Compound; Space group; Functional; Remark; Result
SeAtBr; P1; r²SCAN+rVV10; -; "energy above hull 39 meV/atom; density 5.28 g/cm³; formation energy with spin-orbit coupling -0.080 eV/atom"
RbCdUBr6; P-31c; r²SCAN+U; -; "energy above hull 33 meV/atom; density 4.27 g/cm³"
Na2YMoO8P; Ibca; DFT-r2SCAN; -; "energy above hull 22 meV/atom; cohesive energy 5.63 eV/atom; density 3.47 g/cm³"
magnesium iron oxide (Mg4FeO5); P-1; r²SCAN+U; -; "energy above hull 9 meV/atom; density 4.07 g/cm³"
KTaOI4; C2; r²SCAN+rVV10; -; "energy above hull 19 meV/atom; cohesive energy 3.93 eV/atom; density 5.46 g/cm³; formation energy with spin-orbit coupling -1.358 eV/atom"
C15H11NO2; P-1; r²SCAN+rVV10; -; "energy above hull 185 meV/atom; cohesive energy 5.37 eV/atom; density 1.45 g/cm³"
Na2GaCrF8; Cmmm; r²SCAN+U; -; "energy above hull 34 meV/atom; density 3.55 g/cm³"
ErScO2Se; P21/m; DFT-r2SCAN; 4f levels left out; "energy above hull 0.0 meV/atom; density 6.40 g/cm³"
strontium copper rhenium nitride (Sr2CuReN4); P21/m; DFT-r2SCAN; -; "energy above hull 0.0 meV/atom; cohesive energy 5.05 eV/atom; density 6.51 g/cm³; formation energy with spin-orbit coupling -0.768 eV/atom"
K2Ni(C4O2S2)2·2H2O; P21/c; r²SCAN+rVV10; -; "energy above hull 288 meV/atom; cohesive energy 4.90 eV/atom; density 2.13 g/cm³"
HgPb2O2Cl2; C2/m; r²SCAN+rVV10; -; "energy above hull 0.0 meV/atom; cohesive energy 3.39 eV/atom; density 7.92 g/cm³; formation energy with spin-orbit coupling -1.125 eV/atom"
Na8Si7O18; R-3m; DFT-r2SCAN; -; "energy above hull 30 meV/atom; cohesive energy 5.47 eV/atom; density 3.02 g/cm³"